| compound | space group | method | result |
|---|---|---|---|
| Ta2Ga3 | P4/m | BLYP | cell volume V 173.0 Å³; number of formula units Z 2; volume per atom 17.30 Å³ |
| Mo$_{4}$Ti$_{3}$Zr$_{3}$Te$_{3}$Se$_{7}$S$_{10}$ | P3, trigonal | r2SCAN meta-GGA | cell volume V 720.6 Å³; number of formula units Z 1; volume per atom 24.02 Å³ |
| Zn$_{3}$Hg$_{3}$Se$_{5}$Te | P3m1, trigonal | r2SCAN+rVV10 | cell volume V (12 atoms) 319.0 Å³ |
| Pt2Pd3Cu | P4/mmm | PET-MAD-S 1.6 (machine-learned potential) | cell volume V (Z = 1) 87.04 Å³ |
| hcp magnesium | P6$_{3}$/mmc, hexagonal | DFT (PBE) | cell volume V 45.77 Å³; number of atoms in the cell 2 |
| Ni$_{5}$Cr | Cmmm, orthorhombic | r2SCAN meta-GGA | cell volume V (12 atoms) 130.1 Å³; volume per atom 10.84 Å³ |
| TiCu2Al | Fm-3m | AM05 | cell volume V (Z = 4) 211.9 Å³ |
| Tl$_{2}$WO$_{6}$Te | P2$_{1}$3, cubic | r2SCAN meta-GGA | cell volume V 661.6 Å³; number of formula units Z 4 |
| Au$_{2}$Pd | R$\bar{3}$m, rhombohedral | DFT (PBEsol) | cell volume V (hexagonal axes, Z = 6) 291.0 Å³ |
| PtMgO$_{3}$ | P6$_{3}$22, hexagonal | HSE06 hybrid DFT | cell volume V (10 atoms) 114.3 Å³ |
| HgZnCu$_{4}$Cd$_{2}$Ba$_{2}$ | C222, orthorhombic | DFT (PBEsol) | cell volume V 430.2 Å³; number of atoms in the cell 20 |
| Cu$_{2}$Pt$_{13}$Ni$_{3}$ | Cmmm, orthorhombic | r2SCAN meta-GGA | cell volume V 510.8 Å³; number of formula units Z 2 |